Computed values

Calculations on NiCrTiS4 (space group No. 74) with DFT (r2SCAN) yield a constant-volume heat capacity (Cv, 50 K) of 26.6 J/(mol K), a constant-volume heat capacity (Cv, 100 K) of 78.4 J/(mol K), a constant-volume heat capacity (Cv, 200 K) of 135.1 J/(mol K), a constant-volume heat capacity (Cv, 298 K) of 154.7 J/(mol K), a constant-volume heat capacity (Cv, 600 K) of 169.4 J/(mol K) and a constant-volume heat capacity (Cv, 1000 K) of 172.9 J/(mol K).